Simulation summary

tetragonal RhRuBaP₂ (No. 119) by DFT-PBEsol -> volume per atom 19 A^3/atom
trigonal NiRh₂Ru₇ (No. 156), -1.5% equibiaxial strain in (0001) by MACE-MPA-0 (machine-learned potential) -> volume per atom 13 A^3/atom
trigonal InLiTe₂ (No. 164), -1.5% uniaxial deformation along [112̄0] by MS1 -> volume per atom 27 A^3/atom
monoclinic HgNO₂ (No. 14) by r2SCAN+D4 -> volume per atom 17 A^3/atom
trigonal HfSTe (No. 164) by DFT (LDA) -> volume per atom 24 A^3/atom
orthorhombic InNi₉Y₂ (No. 65) by DFT (r2SCAN) -> volume per atom 14 A^3/atom
hexagonal IrBa (No. 194) by DFT-PBEsol -> volume per atom 29 A^3/atom
Ni2AgCu3 (P4/mmm) by PET-OMat-S (machine-learned potential) -> volume per atom 12 A^3/atom